{"formula": "Bi2YLaO4Se2", "sg": "Amm2", "xc": "WC", "remark": "doubtful: it includes the strain energy of another functional's geometry", "energy relative to the composition-weighted average of LaBiO2Se and YBiO2Se in their I4mm forms [meV/atom]": 2.272}